Calculated properties

1. monoclinic Lu2O3 (C2/m), interstitial Na: the study of a defect (r2SCAN, against HSE06's band edges) formation energy of the defect with the Fermi level at mid-gap, under growth conditions that favour it 0.92 eV, Na_i formation energy (E_F at midgap, elemental Na reference) 0.92 eV
2. PdNi₂Ta (P2₁/m): r2SCAN formation enthalpy -0.32 eV atom⁻¹
3. beta-MoSi2 (P6222), Ge on Si's site, in the growth that favours it most: r2SCAN with HSE06 band edges midgap formation energy 0.39 eV
4. ordered ZnAs₀.₅P₀.₅ (P2₁2₁2₁): r2SCAN+rVV10 magnetization M 0.00 μB/atom
5. LiSrGe2 (Pnma): r2SCAN ω_p 3.14 eV, root-mean-square Fermi velocity 5.73 ×10⁵ m/s, product of electrical resistivity ρ and carrier mean free path λ 31.9 ×10⁻¹⁶ Ω m², smallest principal plasma frequency 1.36 eV, Drude plasma energy (maximum over directions) 3.98 eV, ρλ along the most favorable axis 22.0 ×10⁻¹⁶ Ω m²
6. InMnMgO₄ (P4₁22): r2SCAN+U shifted to the HSE06 gap n_∞ 1.99, high-frequency relative permittivity 3.96, n(589 nm) 2.06, long-wavelength birefringence 0.119, optical anisotropy Δn (589 nm) 0.127, lowest photon energy with direct absorption coefficient α_dir ≥ 1 μm⁻¹ 2.88 eV
7. C₇H₂₄NNaO₅S₂ (P1̄): r2SCAN+rVV10 V/N 9.0 Å³/atom
8. GaScNa₂S₄ (I4̄): r2SCAN (remark: doubtful: two programs disagree under PBEsol) c-axis lattice parameter 9.806 Å
9. ordered Hf₀.₈Ti₀.₂C (I4/m): r2SCAN formation enthalpy -1.04 eV atom⁻¹
10. Sc₆SbO₁₂ (R3̄): r2SCAN Sc c-axis RMS displacement at 298 K 0.075 Å, root-mean-square displacement of scandium perpendicular to the c axis at 298 K 0.080 Å, Sb c-axis RMS displacement at 298 K 0.057 Å, root-mean-square displacement of antimony perpendicular to the c axis at 298 K 0.055 Å, O c-axis RMS displacement at 298 K 0.080 Å, root-mean-square displacement of oxygen perpendicular to the c axis at 298 K 0.086 Å
11. KNbO3/KSb0.5Nb0.5O3 heterostructure, strained to KSb0.5Nb0.5O3 (001): a dielectric-dependent hybrid + SOC ΔE_v (first layer relative to the second layer) 0.444 eV, computed bandgap of the first layer 2.909 eV, computed bandgap of the second layer 4.527 eV
12. Sc₂SiSe (I4₁/amd): r2SCAN+rVV10 V/N 20.3 Å³/atom